Computed values

We ran r2SCAN, against HSE06's band edges on interstitial H in CdZn3Se4 (P-43m) and found that its donor transition level below the conduction band minimum is 0.47 eV, its depth of the defect's deepest level from the nearer band edge is 0.47 eV, its energy of the defect's acceptor level (E_VBM = 0) is 1.63 eV and its formation energy of interstitial H⁺ with the Fermi level at the valence band maximum is 0.70 eV. When interstitial H in Mg13TeS12 (C2/m) is calculated with r2SCAN, against HSE06's band edges, the donor transition level below the conduction band minimum is 1.03 eV, the energy of the defect's acceptor level (E_VBM = 0) is 0.89 eV, the depth of the defect's deepest level from the nearer band edge is 0.89 eV and the formation energy of interstitial H⁺ with the Fermi level at the valence band maximum is 1.34 eV. We ran a hydrogen-like model (on r2SCAN's band mass) on interstitial Cu in zinc-blende CdS (F-43m) (remark: a hydrogen-like estimate) and found that its donor transition level below the conduction band minimum is 0.03 eV and its depth of the defect's deepest level from the nearer band edge is 0.03 eV. We ran r2SCAN, against HSE06's band edges on Na on the Ba site in BaCa2O3 (P-3m1) and found that its donor transition level below the conduction band minimum is 3.36 eV, its energy of the defect's acceptor level (E_VBM = 0) is 0.58 eV and its depth of the defect's deepest level from the nearer band edge is 0.58 eV. When Ag on the Hg site in cinnabar (mercury sulfide) is calculated with r2SCAN+rVV10, against HSE06's band edges, the donor transition level below the conduction band minimum is 2.07 eV, the energy of the defect's acceptor level (E_VBM = 0) is 0.75 eV and the depth of the defect's deepest level from the nearer band edge is 0.75 eV. We ran a hydrogen-like model (on r2SCAN's band mass) on interstitial Na in Ga2SiSe (I-42d) (remark: a hydrogen-like estimate) and found that its donor transition level below the conduction band minimum is 0.02 eV and its depth of the defect's deepest level from the nearer band edge is 0.02 eV.